Calculated properties

Ra₄ZrO₆ [R-3c, no. 167] by r²SCAN, harmonic, at constant volume → r²SCAN-calculated harmonic lattice heat capacity C_v at 298 K 244 J/(mol K)
a-Ti–Ni–Fe (56 at.% Ti, 32 at.% Ni and 12 at.% Fe) by DFT (r2SCAN) (remark: a learned potential made the glass) → S_vib(300 K) 3.75 k_B per atom, ZPVE 34.3 meV per atom
Ca₂Mn₃O₈ [C2/m, no. 12] by r²SCAN+U → phonon entropy S_ph(50 K) 6 J/(mol K), phonon entropy S_ph(100 K) 32 J/(mol K), phonon entropy S_ph(200 K) 116 J/(mol K), phonon entropy S_ph(298 K) 198 J/(mol K), phonon entropy S_ph(600 K) 387 J/(mol K), phonon entropy S_ph(1000 K) 543 J/(mol K)
beta-V₃S by DFT (r2SCAN) → heat capacity at constant pressure (T = 300 K) 90.0 J/(mol K), heat capacity per unit mass at room temperature 0.487 J g⁻¹ K⁻¹, electronic heat capacity 2.0 J/(mol K)
Be3ScN3 [P63/mmc] by r²SCAN, harmonic, at constant volume → r²SCAN-calculated harmonic lattice heat capacity C_v at 298 K 105.0 J/(mol K)
Ta₂Nb₄AsP₅ [Cm, no. 8] by PBEsol+DMFT → electronic specific-heat coefficient γ 1.82 mJ/(mol K²)
SrAlSiH [P3m1] by DFT (r2SCAN) → C_v(50 K) 17.6 J/(mol K), C_v(100 K) 39.6 J/(mol K), C_v(200 K) 61.2 J/(mol K), C_v(298 K) 72.4 J/(mol K), C_v(600 K) 88.4 J/(mol K), C_v(1000 K) 94.8 J/(mol K)
ilmenite-type MgSnO₃ by DFT (r2SCAN) → C_v(50 K) 8.0 J/(mol K), C_v(100 K) 29.5 J/(mol K), C_v(200 K) 70.5 J/(mol K), C_v(298 K) 93.0 J/(mol K), C_v(600 K) 115.0 J/(mol K), C_v(1000 K) 121.0 J/(mol K)
Ca2PdGa6 [P-3m1] by DFT (r2SCAN) → energy above the hull (EAH) 66 meV per atom, cohesive energy (E_coh) 3.33 eV per atom, DOS at E_F 0.40 per eV per atom, bare electronic specific heat coefficient γ 8.55 mJ/(mol K²), ρ 5.87 g/cm3
VCo₃Al₂ [P4/mmm, no. 123], +1.2% uniaxial strain along [001] by PBEsol+DMFT → electronic specific-heat coefficient γ 30.612 mJ/(mol K²)
AlTa4Se8 [F-43m] by DFT (r2SCAN) → energy above the hull (EAH) 0.0 meV per atom, cohesive energy (E_coh) 5.21 eV per atom, DOS at E_F 0.55 per eV per atom, bare electronic specific heat coefficient γ 16.9 mJ/(mol K²), ρ 8.08 g/cm3, formation energy E_f calculated with spin–orbit coupling (SOC) -0.932 eV per atom
CsCoCl₃ [P6₃/mmc, no. 194] by r²SCAN+U+rVV10 → C_v(50 K) 48.5 J/(mol K), C_v(100 K) 87.5 J/(mol K), C_v(200 K) 112.5 J/(mol K), C_v(298 K) 119.0 J/(mol K), C_v(600 K) 123.0 J/(mol K), C_v(1000 K) 124.0 J/(mol K)
La2PdGa4Al3 [P-4m2] by DFT (r2SCAN) → energy above the hull (EAH) 106 meV per atom, cohesive energy (E_coh) 4.05 eV per atom, DOS at E_F 0.34 per eV per atom, bare electronic specific heat coefficient γ 7.9 mJ/(mol K²), ρ 6.14 g/cm3
PtZnGa [P4/nmm] by DFT (r2SCAN) → energy above the hull (EAH) 44 meV per atom, cohesive energy (E_coh) 3.86 eV per atom, DOS at E_F 0.37 per eV per atom, bare electronic specific heat coefficient γ 2.64 mJ/(mol K²), ρ 10.58 g/cm3, formation energy E_f calculated with spin–orbit coupling (SOC) -0.508 eV per atom
InGaS₃ [Cmc2₁, no. 36] by r²SCAN+rVV10 → phonon entropy S_ph(50 K) 16.5 J/(mol K), phonon entropy S_ph(100 K) 48.5 J/(mol K), phonon entropy S_ph(200 K) 106.5 J/(mol K), phonon entropy S_ph(298 K) 149.0 J/(mol K), phonon entropy S_ph(600 K) 231.5 J/(mol K), phonon entropy S_ph(1000 K) 294.5 J/(mol K)
Y₃InO [P6₃/mmc, no. 194] by DFT (r2SCAN) → energy above the hull (EAH) 26 meV per atom, cohesive energy (E_coh) 5.08 eV per atom, DOS at E_F 0.49 per eV per atom, bare electronic specific heat coefficient γ 5.85 mJ/(mol K²), ρ 5.89 g/cm3
Mg₂TiAu₃(101) [P4/mmm, no. 123], 6.0 Å film by PBEsol+DMFT → electronic specific-heat coefficient γ 21.144 mJ/(mol K²)
Ti₂₄Ta₂O₅₃ [C2, no. 5] by a learned potential, harmonic, at constant volume, without any electrons' part, on a structure that the potential relaxed and DFT didn't → harmonic heat capacity at 298 K by a learned potential 1430 J/(mol K)
Ba₂PtAuN [P4/mmm, no. 123] by r²SCAN+rVV10 → energy above the hull (EAH) 19 meV per atom, cohesive energy (E_coh) 4.62 eV per atom, DOS at E_F 0.39 per eV per atom, bare electronic specific heat coefficient γ 4.60 mJ/(mol K²), ρ 9.07 g/cm3, formation energy E_f calculated with spin–orbit coupling (SOC) -0.763 eV per atom
VNi₄S₄ [I-42m, no. 121] by PBEsol+DMFT → electronic specific-heat coefficient γ 56.043 mJ/(mol K²)
GeV₂S₄Se₂ [P-3m1, no. 164] by PBEsol+DMFT → electronic specific-heat coefficient γ 36.162 mJ/(mol K²)
Ni₃S [Cmcm, no. 63] by PBEsol+DMFT → electronic specific-heat coefficient γ 12.728 mJ/(mol K²)
SrCa₂AgN [P4/mmm, no. 123] by r²SCAN+rVV10 → energy above the hull (EAH) 92 meV per atom, cohesive energy (E_coh) 3.44 eV per atom, DOS at E_F 0.53 per eV per atom, bare electronic specific heat coefficient γ 6.25 mJ/(mol K²), ρ 3.93 g/cm3
ScNb2Mo [Immm] by PBEsol+DMFT → electronic specific-heat coefficient γ 15.080 mJ/(mol K²)